First-principles data

formula & symmetry & method & result \\
\hline
InB₇N₄P₄ & Pmm2 & GFN1-xTB (tight binding) & cell volume V 200.1 Å³; number of formula units Z 1 \\
SrNiPdGe2 & I-4m2 & r2SCAN meta-GGA & volume of the unit cell (10 atoms) 188.8 Å³ \\
CdHgSSe & P3m1 & DFT-LDA & unit-cell volume 102.5 Å³; number of atoms in the cell 4 \\
TcO3F & P21/c & r²SCAN+rVV10 & conventional cell volume 307.8 Å³; number of atoms in the cell 20; volume per atom 15.39 Å³ \\
CsAlSi & P4/nmm & r²SCAN+rVV10 & volume of the unit cell (6 atoms) 167.9 Å³ \\
C₁₃H₁₂F₃NO₂ & P2₁ & r²SCAN+rVV10 & unit cell volume (62 atoms) 576.0 Å³; volume per atom 9.290 Å³ \\
Zr₂ZnAl₃ & R-3m & r²SCAN+SOC & conventional cell volume (hexagonal axes) 310.8 Å³; number of atoms in the cell 18 \\
Hf₃S₅Se & Cm & r²SCAN+D3(BJ) & conventional cell volume 412.1 Å³; number of formula units Z 2 \\
Ca₂SiSe₄ & Cmmm & PET-OMat-S (machine-learned potential) & unit cell volume 388.6 Å³; number of formula units Z 2 \\
TlCuMnTe₂ & I-4m2 & r²SCAN+rVV10 & unit cell volume 261.9 Å³; number of formula units Z 2 \\
ordered CdSe₀.₅Te₀.₅ & P3m1 & bond-order (force field) & cell volume V 122.7 Å³; number of atoms in the cell 4 \\
AgSiF₆ & P-1 & DFT (PBEsol) & unit-cell volume (Z = 1) 98.86 Å³ \\